DFT results

K2Sn4SeS7 (space group P1) ((010)-plane biaxial strain: +3%) was studied in HSE06, where its calculated VBM–CBM gap equals 2.54 eV.